First-principles data

DFT-PBEsol predicts that Al4As3Sb (Pmm2) (at 3 GPa) has a lowest optical phonon frequency at Γ (imaginary shown as negative) of 59.39 cm^-1, a directionally averaged lattice thermal conductivity κL at room temperature of 32.74 W/(m K) and an isotropic average of the lattice thermal conductivity tensor at room temperature in the absence of isotopic disorder of 33.07 W/(m K).
r2SCAN+rVV10 gives Cs2La6N2Te7 (C2/m) a hull distance of 39 meV per atom, a crystal binding energy relative to isolated atoms of 4.99 eV atom⁻¹, a volumetric mass density of 5.29 g/cm³ and a SOC-corrected formation energy of -1.805 eV atom⁻¹.
DFT-r2SCAN predicts that HfMo2/diamond (110) has an interfacial energy of 3.71 J/m^2.
DFT (LDA) gives Hg3SeSnTe3 (P4/mmm) a lowest optical phonon frequency at Γ (imaginary shown as negative) of 11.18 cm^-1.
r2SCAN+rVV10 with HSE06 band edges gives Mg on Ga's site in Ba2GaGeN (P21/m) (in the growth that favours it most) (remark: further charges may be stable) an energy of defect formation with the Fermi level at the gap centre of 0.94 eV.
r2SCAN+rVV10 predicts that Ga4HgMnSe8 (C2) has a splitting between the top valence band and the next same-spin band of 0.00 eV.
r2SCAN+U shifted to the HSE06 gap gives 6H-perovskite Ba3CoO9Sb2 a long-wavelength index of refraction of 1.96, an electronic part of the relative permittivity (εel) of 3.85, a refractive index at 589 nm of 2.00, a long-wavelength Δn of 0.009, an optical birefringence at 589 nm of 0.010 and an Abbe's number of 35.
vdW-DF-cx gives VCo2Zn (Fm-3m) a calculated band gap of 0.00 eV.
DFT-r2SCAN gives Hf7ZrO16 (P1) (at 600 K) a median MFP of heat-carrying phonons of 24 nm, a median speed of heat-carrying phonons of 3.0 km s⁻¹ and a median lifetime of the phonons responsible for heat conduction of 6.8 ps.
DFT-r2SCAN gives B4Co4HfZr (P4/mmm) a B 2p PDOS per atom integrated over occupied states of 2.7 and a centroid of the occupied B 2p PDOS (EF = 0) of -3.90 eV.
r2SCANh predicts that CsGaP (Immm) has a calculated band gap of 0.35 eV.
MACE-MPA-0 (machine-learned potential) gives a B(Ga) center in GaIn3N4 (P-4m2) (1 in 8) a substitution energy of 1.27 eV.
DFT-r2SCAN gives GaInZr4 (P4/mcc) a volume-normalised absorption cross-section of a small spherical particle in water over 400–700 nm of 19 μm²/μm³ and a volume-normalised absorption cross-section of a small spherical particle in water over 700–1350 nm of 6.6 μm²/μm³.
DFT-r2SCAN gives LaGaGe2 (P4/mmm) a closest Ga–Ge contact distance of 3.14 angstrom and a closest La–Ge contact distance of 3.14 angstrom.
DFT (LDA) predicts that Pt2Ru (Cmcm) has a calculated band gap of 0.00 eV.
HSEsol gives Ag2Ga (Cmcm) a calculated band gap of 0.00 eV.
DFT-PBEsol predicts that TiZnGa (P-6m2) has a formation energy per atom of -0.38 eV atom⁻¹.
r2SCAN+rVV10 predicts that Ba2ZrOSe3 (Immm) has a closest Zr–O contact distance of 2.07 angstrom, a closest Zr–Se contact distance of 2.64 angstrom and a closest Ba–Se contact distance of 3.24 angstrom.
DFT-r2SCAN predicts that AlGa2PdPt2Zr3 (Amm2) has a Zr 4d PDOS per atom integrated over occupied states of 2.9, a centroid of the occupied Zr 4d PDOS (EF = 0) of -2.86 eV, a Pd 4d PDOS per atom integrated over occupied states of 9.2, a centroid of the occupied Pd 4d PDOS (EF = 0) of -4.31 eV, a Pt 5d PDOS per atom integrated over occupied states of 8.8 and a centroid of the occupied Pt 5d PDOS (EF = 0) of -4.39 eV.
DFT-r2SCAN predicts that LiRh2Zn3 (Cmmm) has a g(EF) of 0.25 per eV per atom.
Experiment gives Xe (solid, Fm-3m) an exciton binding energy of 1.02 eV (depends on the exciton model applied). Experiment gives Xe (solid, Fm-3m) at ambient pressure a refractive index of 1.443 (at 546.1 nm, solid at the triple point). G0W0+BSE gives xenon (Im-3m) (at 0.5 GPa) a binding energy Eb of the lowest-energy direct exciton of 1.196 eV, an energy of the lowest optically active exciton of 8.431 eV, an energy at which optical absorption first reaches 10 per micrometre of 8.179 eV, a spectral reflectance at 589 nm of 4.713 %, a refractive index at 589 nm of 1.555 and a refractive index at 193 nm of 1.801.
DFT-r2SCAN gives Bi2ClErO4 (P4/mmm) (at 600 K) a median speed of the phonons responsible for heat conduction along the hardest heat-flow direction of 1.3 km s⁻¹ and a median lifetime of heat-carrying phonons along the direction of lowest thermal conductivity of 11 ps.
DFT-r2SCAN predicts that HfPN3 (C2/c) has a 46 component of the elastic stiffness tensor in Voigt notation of -9.0 GPa.
DFT-r2SCAN gives SnTi3 (Pm-3m) (+1% uniaxial strain along [111], other dimensions held) a lowest optical phonon frequency at Γ (imaginary shown as negative) of 157.6 cm^-1.
r2SCAN+rVV10 gives the (130) surface plane of Al2SeTe2 (Imm2) (terminated by Al over Te) an E − E_VBM of occupied surface states of 0.52 eV and a mean tensile surface stress (τ11 + τ22)/2 of -0.4 N/m.
DFT-r2SCAN gives Ca2O6ScTa (P2_1/m) a Sc 3d PDOS per atom integrated over occupied states of 1.2, an occupied Sc 3d band center relative to the valence band maximum of -2.25 eV, a Ta 5d PDOS per atom integrated over occupied states of 2.4, an occupied Ta 5d band center relative to the valence band maximum of -3.75 eV, an O 2p PDOS per atom integrated over occupied states of 5.1 and an occupied O 2p band center relative to the valence band maximum of -2.01 eV.
SOGGA gives GeH12SiSr2 (R-3m) (+2.4% biaxial strain in the (0001) plane, other dimensions held) an E_strained − E_unstrained of 2.945 meV per atom and a mean in-plane stress (negative in compression) of 2.175 GPa.
HSE06+SOC predicts that C2GaTi3 (P6_3/mmc) has an intrinsic Seebeck coefficient along the a axis at room temperature of 8 uV/K, an intrinsic Seebeck coefficient along the a axis at 600 K of 16 uV/K and an intrinsic Seebeck coefficient along the a axis at 900 K of 21 uV/K.
DFT-r2SCAN gives Ru2SnZr (Fm-3m) (remark: without LO-TO splitting) a top zone-centre optical mode of 214 cm^-1.
DFT-r2SCAN predicts that NaSr2TcH6 (Fm-3m) has an EFG tensor eigenvalue Vzz for Na of 0.00 ×10²¹ V/m², an EFG tensor eigenvalue Vzz for Sr of 0.00 ×10²¹ V/m², an EFG tensor eigenvalue Vzz for Tc of 0.00 ×10²¹ V/m², an EFG tensor eigenvalue Vzz for H of 1.00 ×10²¹ V/m², a η of the EFG at H of 0.00 and a H NQCC (absolute value) of 0.069 MHz.
DFT-r2SCAN predicts that Ca2SnZn (Amm2) has an EFG tensor eigenvalue Vzz for Zn of 4.92 ×10²¹ V/m², a η of the EFG at Zn of 0.48, a Zn NQCC (absolute value) of 14.5 MHz, a max. NQR freq. (Zn) of 4.17 MHz, an EFG tensor eigenvalue Vzz for Sn of 7.97 ×10²¹ V/m² and a η of the EFG at Sn of 0.68.
DFT-r2SCAN gives Ag2Pd9Y (P4/mmm) an atomic volume of 16.0 Å³ per atom.